Simulation summary

AuCa2Pt (P4/mmm) / TM / cell volume (4 atoms) 87.51 Å³
AgCu2Ir (Pmmm) / DFT-r2SCAN / unit cell volume 54.99 Å³ / number of atoms in the cell 4
In3Ga2ScN6 (P3m1) / DFT-PBE / volume of the conventional unit cell (Z = 1) 173.0 Å³ / volume per atom 14.41 Å³
TiRuGe2O8 (Imm2) / DFT-PBE / unit cell volume (Z = 2) 247.6 Å³